[DFT-r2SCAN] SrPd5Ge3 (space group Cmcm): volume of the conventional unit cell = 660.6 Å³, number of formula units Z = 4, volume per atom = 18.35 Å³
[DFT-PBEsol] InAl2P3 (space group P3m1, #156): unit cell volume (Z = 1) = 132.1 Å³
[DFT-PBEsol] ZnSc2Hf (space group P4/mmm, #123): volume of the unit cell = 80.51 Å³, number of formula units Z = 1
[DFT-PBEsol] Hf2TiVN4 (space group Cmmm, #65): unit cell volume = 165.0 Å³, number of atoms in the cell = 16
[PET-OMat-S (machine-learned potential)] HfTa2W8 (space group C2/m, #12): cell volume V = 370.6 Å³, number of formula units Z = 2, volume per atom = 16.85 Å³
[DFT-PBEsol] ZrCo2Ni4 (space group I4/mmm, #139): volume of the conventional unit cell (Z = 2) = 165.3 Å³, volume per atom = 11.81 Å³
[optB88-vdW] TiMoP2 (space group P-3m1, #164): unit cell volume (Z = 1) = 60.29 Å³
[DFT (LDA)] Na5Cl4Br (space group C2/m): cell volume V = 430.2 Å³, number of atoms in the cell = 20
[DFT-PBEsol] Bi2Pd (space group Fm-3m, #225): cell volume V (Z = 4) = 307.3 Å³, volume per atom = 25.61 Å³
[PBE0] Er2CdS4 (space group Fd-3m, #227): unit cell volume (56 atoms) = 1388 Å³
[MACE-MPA-0+D3(BJ) (machine-learned potential)] HfGeO4 (space group I41/amd): unit cell volume (24 atoms) = 280.7 Å³
[DFT-HSE06] Ba2Sc2O5 (space group Pbam, #55): cell volume = 281.2 Å³, number of atoms in the cell = 18, volume per atom = 15.62 Å³
[DFT-r2SCAN] Nb3Fe4B7 (space group Cmcm, #63): unit cell volume (Z = 4) = 527.0 Å³
[DFT-r2SCAN] WPd12 (space group Im-3): volume of the unit cell (Z = 2) = 403.0 Å³
[r2SCAN+U] NiCo2O4 (space group Imma): unit cell volume (Z = 4) = 270.5 Å³
[DFT-r2SCAN] KScTi2O6 (space group Amm2, #38): cell volume V (Z = 2) = 236.9 Å³
[CHGNet 0.3.0 (machine-learned potential)] alpha-Fe2O3 (space group R-3c): conventional cell volume (hexagonal axes, Z = 6) = 320.2 Å³, volume per atom = 10.67 Å³
[DFT (LDA)] CdBr2 (space group R-3m, #166): unit cell volume (hexagonal axes, 18 atoms) = 465.0 Å³
[DFT-r2SCAN] tetragonal GeP: unit cell volume (4 atoms) = 71.52 Å³, volume per atom = 17.88 Å³
[r2SCAN+rVV10] BaYCuPo3 (space group Cmcm): unit-cell volume (24 atoms) = 790.8 Å³
[DFT-PBEsol] ZrGeSiO6 (space group P2, #3): unit cell volume (9 atoms) = 164.3 Å³
[DFT-r2SCAN] CaY2O4 (space group Fd-3m, #227): volume of the unit cell = 887.7 Å³, number of atoms in the cell = 56
[r2SCAN+rVV10] KSrNb2O6 (space group P4/mmm): volume of the unit cell = 128.6 Å³, number of formula units Z = 1
[DFT-r2SCAN] AgZn2InS4 (space group I-42m, #121): unit cell volume (16 atoms) = 350.9 Å³